First-principles data

Mg3Pd2Ga3 in Cmcm / r²SCAN / maximum ρλ over the transport axes: 18.6 ×10⁻¹⁶ Ω m²
triclinic Sb11S18 in #1 / r²SCAN+rVV10 / maximum ρλ over the transport axes: 981 ×10⁻¹⁶ Ω m²
monoclinic Pt2Sc2Si in #15 / r²SCAN / maximum ρλ over the transport axes: 45.8 ×10⁻¹⁶ Ω m²
Fe15ZnAl4 in P4/mmm / r²SCAN / maximum ρλ over the transport axes: 21.3 ×10⁻¹⁶ Ω m² / charge-current spin polarization Pj: 32 %
tetragonal Al3Ga4AgCa2 in #115 / r²SCAN / maximum ρλ over the transport axes: 71.9 ×10⁻¹⁶ Ω m²
hexagonal Rh3Ni2Y in #191 / r²SCAN / maximum ρλ over the transport axes: 8.64 ×10⁻¹⁶ Ω m²
monoclinic RhSc2Si2 in #12 / r²SCAN / maximum ρλ over the transport axes: 30.9 ×10⁻¹⁶ Ω m²
orthorhombic MnHf3 in #71 / r²SCAN / maximum ρλ over the transport axes: 18.7 ×10⁻¹⁶ Ω m²
rhombohedral Pd2HfY in #166 / r²SCAN / maximum ρλ over the transport axes: 19.1 ×10⁻¹⁶ Ω m²
Mg5Ga4Sn in P4/mmm / r²SCAN / maximum ρλ over the transport axes: 10.3 ×10⁻¹⁶ Ω m²
orthorhombic Pt5FeMn2 in #65 / r²SCAN / maximum ρλ over the transport axes: 19.7 ×10⁻¹⁶ Ω m² / charge-current spin polarization Pj: 23 %
monoclinic CrMo4V8 in #12 / r²SCAN / maximum ρλ over the transport axes: 9.86 ×10⁻¹⁶ Ω m²
tetragonal GaScY2N in #123 / r²SCAN / maximum ρλ over the transport axes: 21.2 ×10⁻¹⁶ Ω m²
In2GaSe4 in I-42m / r²SCAN+rVV10 / maximum ρλ over the transport axes: 53.4 ×10⁻¹⁶ Ω m²
U2PN2 in P-3m1 / r²SCAN / maximum ρλ over the transport axes: 55.8 ×10⁻¹⁶ Ω m² / charge-current spin polarization Pj: 100 %
orthorhombic Ga4RhCa in #51 / r²SCAN / maximum ρλ over the transport axes: 34.8 ×10⁻¹⁶ Ω m²